Computed values

formula & theory & specific interfacial energy [J/m^2] \\
\hline
Pt3Sn on CdSe(0001) & r²SCAN & 0.79 \\
Zr$_{5}$Ge$_{3}$/SiGe(100) & r²SCAN & 0.75 \\
PtTe$_{2}$/AlGaAs$_{2}$(110) & r²SCAN & 0.40 \\
PdH/InGaP$_{2}$(110) & r²SCAN & -0.39 \\
TaV2 on Ge(110) & r²SCAN & 0.41 \\
YC$_{2}$/CdS(10-10) & r²SCAN & -1.22 \\
V$_{3}$Ge/Si(100) & r²SCAN & 0.97 \\
YRh/GaSb(110) & r²SCAN & -0.34 \\
Hf3Rh5 on GaSb(001) & r²SCAN & 0.63 \\
Ti on GaP(110) & r²SCAN & -2.14 \\
Ni$_{3}$B/InP(100) & r²SCAN & 0.60 \\
Y3Si5 on Si(110), with segregated As & r²SCAN & 0.77 \\
IrTe$_{2}$/AlGaAs$_{2}$(110) & r²SCAN & 0.52 \\
TaPt$_{2}$/6H-SiC(000-1) & r²SCAN & 1.42 \\
PtGa$_{2}$/α-Ga$_{2}$O$_{3}$(0001) & r²SCAN & 1.24 \\
In on Ga2AsSb(001) & r²SCAN & 0.310 \\
TiB/InAs(100) & r²SCAN & 0.73 \\
TiGa$_{3}$/AlN(10-10) & r²SCAN & 2.12 \\
Ti3Au on Si(111) & r²SCAN & -0.12 \\
ScSe/SiGe(100) & r²SCAN & 0.44 \\
Y2In on 6H-SiC(0001) & r²SCAN & 1.58 \\
PdSn$_{4}$/AlGaN$_{2}$(0001) & r²SCAN & 1.17 \\
In/GaN(000-1) & r²SCAN & 0.99 \\
CoSi2 on GaN(10-10) & r²SCAN & 1.72 \\
W/AlN(10-10) & r²SCAN & 3.19 \\
V$_{3}$Si/BeTe(001) & r²SCAN & 1.36 \\
ScNi on AlGaSb2(001) & r²SCAN & -0.08 \\
Zr$_{2}$Si/SiGe(100) & r²SCAN & 0.91 \\
Pt$_{2}$Si/c-BN(001) & r²SCAN & 4.25 \\
TiNi/SiGe(100) & r²SCAN & -0.27 \\
Pt on GaP(001) & r²SCAN & -0.67 \\
CaGe/6H-SiC(0001) & r²SCAN & 1.95 \\